crystal, symmetry, functional, result
Pd3Ru3GeSi2, P-6, PBEsol, net magnetic moment 0.29 μB per formula unit
β-manganese pyrovanadate, C2/m, SCAN, net magnetic moment 10.00 μB per formula unit
Au2TaF3, C2/c, r2SCAN, total magnetic moment 0.00 μB/formula unit
CrFe3Co4, R-3m, r2SCAN, magnetic moment per formula unit 17.91 μB
Mg2MnZn3, R-3m, r2SCAN, total spin moment per formula unit 0.00 μB
cesium hexafluoroantimonate, Fm-3m, r2SCAN, total magnetization 0.00 μB per formula unit
Ni3Te2, P21/m, r²SCAN+rVV10, total spin moment 0.29 μB/formula unit
YAlF6, P4122, PBE0, total spin moment 0.00 μB per formula unit